r2SCAN meta-GGA predicts that Sr$_{4}$Ge$_{5}$Si$_{2}$ in P2/m, No. 10 has an energy above hull of 56 meV/atom, a cohesive energy of 3.77 eV/atom, a states at Fermi level of 0.44 per eV per atom, an unenhanced Sommerfeld coefficient of 11.3 mJ/(mol K²) and a density of 4.60 g/cm³.
r2SCAN meta-GGA predicts that Ti$_{2}$GaAl in P4/mmm, No. 123 has an energy above hull of 11 meV/atom, a cohesive energy of 4.44 eV/atom, a states at Fermi level of 0.70 per eV per atom, an unenhanced Sommerfeld coefficient of 6.64 mJ/(mol K²) and a density of 5.07 g/cm³.
r2SCAN meta-GGA predicts that Rh$_{2}$CuInB in P4/mmm, No. 123 has an energy above hull of 59 meV/atom, a cohesive energy of 4.99 eV/atom, a states at Fermi level of 0.24 per eV per atom, an unenhanced Sommerfeld coefficient of 2.80 mJ/(mol K²) and a density of 9.72 g/cm³.
r2SCAN+rVV10 predicts that K$_{3}$Pa$_{3}$PuTe$_{8}$ in R-3m, No. 166 has an energy above hull of 30 meV/atom, a cohesive energy of 4.34 eV/atom, a states at Fermi level of 0.62 per eV per atom, an unenhanced Sommerfeld coefficient of 21.8 mJ/(mol K²), a density of 6.07 g/cm³ and a formation energy with spin-orbit coupling of -1.186 eV/atom.
r2SCAN meta-GGA gives CaZn$_{4}$Ge$_{3}$ in P4/mmm, No. 123 an energy above hull of 62 meV/atom, a cohesive energy of 2.65 eV/atom, a states at Fermi level of 0.17 per eV per atom, an unenhanced Sommerfeld coefficient of 3.20 mJ/(mol K²) and a density of 5.79 g/cm³.
r2SCAN meta-GGA predicts that La$_{2}$PtSi$_{2}$ in C2/m, No. 12 has an energy above hull of 16 meV/atom, a cohesive energy of 5.64 eV/atom, a states at Fermi level of 0.44 per eV per atom, an unenhanced Sommerfeld coefficient of 5.20 mJ/(mol K²), a density of 7.40 g/cm³ and a formation energy with spin-orbit coupling of -1.061 eV/atom.
r2SCAN meta-GGA gives CePdGa$_{5}$ in P4/mmm, No. 123 an energy above hull of 55 meV/atom, a cohesive energy of 3.73 eV/atom, a states at Fermi level of 0.52 per eV per atom, an unenhanced Sommerfeld coefficient of 8.54 mJ/(mol K²) and a density of 7.45 g/cm³.
r2SCAN+U predicts that MnV2(PO4)3 in C2/c has an energy above hull of 4 meV/atom, a states at Fermi level of 0.16 per eV per atom, an unenhanced Sommerfeld coefficient of 6.8 mJ/(mol K²) and a density of 3.35 g/cm³.
r2SCAN meta-GGA gives CrRh$_{6}$Pt in P4/mmm, No. 123 an energy above hull of 27 meV/atom, a cohesive energy of 5.32 eV/atom, a states at Fermi level of 0.98 per eV per atom, an unenhanced Sommerfeld coefficient of 18.48 mJ/(mol K²), a density of 12.97 g/cm³ and a formation energy with spin-orbit coupling of -0.095 eV/atom.
r2SCAN meta-GGA gives WIr$_{7}$ in Fm-3m, No. 225 an energy above hull of 41 meV/atom, a cohesive energy of 7.38 eV/atom, a states at Fermi level of 0.63 per eV per atom, an unenhanced Sommerfeld coefficient of 11.84 mJ/(mol K²), a density of 22.13 g/cm³ and a formation energy with spin-orbit coupling of -0.140 eV/atom.
r2SCAN+rVV10 predicts that SrLa2GaN in P4/mmm has an energy above hull of 54 meV/atom, a cohesive energy of 4.51 eV/atom, a states at Fermi level of 0.53 per eV per atom, an unenhanced Sommerfeld coefficient of 6.20 mJ/(mol K²) and a density of 5.69 g/cm³.
r2SCAN meta-GGA gives VW$_{4}$Mo in C2/m, No. 12 an energy above hull of 7 meV/atom, a cohesive energy of 7.10 eV/atom, a states at Fermi level of 0.40 per eV per atom, an unenhanced Sommerfeld coefficient of 5.64 mJ/(mol K²), a density of 15.87 g/cm³ and a formation energy with spin-orbit coupling of -0.058 eV/atom.
r2SCAN meta-GGA gives MgRh$_{5}$Zn$_{6}$ in Immm, No. 71 an energy above hull of 0.0 meV/atom, a cohesive energy of 3.62 eV/atom, a states at Fermi level of 0.28 per eV per atom, an unenhanced Sommerfeld coefficient of 8.0 mJ/(mol K²) and a density of 9.45 g/cm³.
r2SCAN meta-GGA gives Sc$_{4}$Ir$_{3}$Zn in I4/mmm, No. 139 an energy above hull of 15 meV/atom, a cohesive energy of 5.82 eV/atom, a states at Fermi level of 0.39 per eV per atom, an unenhanced Sommerfeld coefficient of 7.36 mJ/(mol K²), a density of 10.08 g/cm³ and a formation energy with spin-orbit coupling of -0.942 eV/atom.
r2SCAN meta-GGA predicts that La5Y4Mg in P4/mmm has an energy above hull of 27 meV/atom, a cohesive energy of 3.79 eV/atom, a states at Fermi level of 0.93 per eV per atom, an unenhanced Sommerfeld coefficient of 21.9 mJ/(mol K²) and a density of 5.08 g/cm³.
r2SCAN meta-GGA gives Sc$_{2}$MgRh$_{4}$Ga in R-3m, No. 166 an energy above hull of 1 meV/atom, a cohesive energy of 5.24 eV/atom, a states at Fermi level of 0.34 per eV per atom, an unenhanced Sommerfeld coefficient of 6.48 mJ/(mol K²) and a density of 8.14 g/cm³.